{"compound": "tetragonal titanium iron antimonide Ti₄FeSb₂", "space_group": "I4/mcm", "method": "r²SCAN", "mean atoms-in-molecules (AIM) basin volume for Ti [Å^3]": 11.9, "mean atoms-in-molecules (AIM) basin volume for Fe [Å^3]": 17.9, "mean atoms-in-molecules (AIM) basin volume for Sb [Å^3]": 32.3}